First-principles data

Calculations on Mg_Si–As_Si in low quartz (silica) with r²SCAN yield an acceptor ionization energy (−/0) of 1.52 eV.